Simulation summary

Task: estimate the HSE06+D3(BJ) result for C4Cl3CoO4Ge (R3) (at 0.5 gigapascals).
Answer: m_e* 2.18 m_0

Q: What does r²SCAN give for Na3PrPm2S6 (C2/m)?
A: The m_e* is 0.55 m_0.

Task: estimate the GGA-PBEsol result for Ba2AlTaO6 (Fm-3m).
Answer: m_e* 0.84 m_0

Q: What does TASK give for YIn2AlN4 (Cmmm)?
A: The m_e* is 0.15 m_0.

Task: estimate the r²SCAN+U result for BeMoF5 (C2/c).
Answer: m_e* 1.70 m_0

Q: What does r²SCAN give for SrZnF5 (C2/c)?
A: The m_e* is 24.00 m_0.

Task: estimate the BLYP+D3 result for C28H24N2O4Se4 (P-1) (remark: doubtful).
Answer: m_e* 2.37 m_0

Task: estimate the r²SCAN+U result for ScGeMoO6 (P42nm).
Answer: m_e* 5.70 m_0

Q: What does r²SCAN give for CuAsO2 (C2)?
A: The m_e* is 1.80 m_0.

Q: What does LDA give for LiS (P63/mmc) ((0001) biaxial strain, ε = +3%)?
A: The m_e* is 0.55 m_0.

Q: What does GGA-PBEsol give for ordered RbZn0.5Hg0.5F3 (Fm-3m)?
A: The m_e* is 0.41 m_0.

Q: What does r²SCAN+U+rVV10 give for LiTiBr4 (P2/m)?
A: The m_e* is 11.00 m_0.